Computed values

Experiment gives UO3 (phase not stated) a band gap of 2.3 eV. According to G0W0 with spin-orbit coupling, eta-UO₃ has a calculated band gap Eg of 3.91 eV. At the r2SCAN+rVV10 level, Na₃BaSr₂BiSb₂ (Amm2, #38) shows a Vzz at the Ba nucleus of 9.63 ×10²¹ V/m², a ηQ(Ba) of 0.13, a modulus of the barium nuclear quadrupole coupling e²Qq/h of 55.0 MHz, a highest zero-field quadrupole resonance frequency of the Ba nuclei of 27.6 MHz, a Vzz at the Sr nucleus of 5.00 ×10²¹ V/m² and a ηQ(Sr) of 0.05. At the r2SCAN+rVV10 level, trigonal Sc₂C(01-11) on a δ-Ni₂Si(100) substrate shows an ideal work of separation of 3.56 J/m2, a minimum atom–atom distance between film and substrate of 1.88 angstrom and a work function of Sc₂C minus that of Ni₂Si of -1.42 eV. At the DFT-r2SCAN level, MgCd₂S₃ (Cmc2₁, #36) shows a magnetic moment of 0.00 μB per atom. At the DFT-HSE06 level, La replacing Ca in CaAu₂O₄ (I4₁/a, #88) (remark: further charges may be stable) shows an E(1+/0) - E_VBM of 3.03 eV and an E_CBM - E(1+/0) of 0.32 eV. According to BLYP, MgPbCdCuTe₄ (P2/m, #10) (remark: doubtful: it includes the strain energy of another functional's geometry) has a heat of formation of -0.28 eV/atom. At the r2SCAN+rVV10 level, TlCuSe₄ (P2₁/c, #14) shows a volume per atom of 24.7 Å3/atom. At the r2SCAN+rVV10 level, (C₁₂H₁₀O₄N₂)Cl₂ (C2, #5) shows an energy above hull (E_hull) of 206 meV atom⁻¹, an E_coh per atom of 5.04 eV/atom and a density ρ of 1.66 g/cc. According to r2SCAN+rVV10, SrPb2CdCl8 (P2/m) has a valence-band separation Ev1 − Ev2 of 0.23 eV. According to DFT-PBEsol, Pt6CuSb (P4/mmm) (P4/mmm order with 33% unlike pairs) has a calculated band gap Eg of 0.00 eV. According to HSE06+D3, MgAlNOF₆ (Imma, #74) has a magnetic moment of 0.00 μB per atom. At the DFT-r2SCAN level, ZrTi₂Ga₅ (I4/mmm, #139) (remark: metallic, and in good metals electrons carry most of the heat) shows a K/G of 1.50, a longitudinal sound velocity vL of 5.67 km s⁻¹, a vt of 3.37 km s⁻¹, an average sound speed v_avg of 3.73 km s⁻¹, a θD of 439 K and a κL,min of 1.1 W/mK.